DFT results

r2SCAN meta-GGA predicts that orthorhombic VWB2 (Pmc2_1) has a ΔHf of -0.69 eV per atom.
N12 gives hexagonal BaRuTe (P-6m2) a ΔHf of -0.31 eV per atom.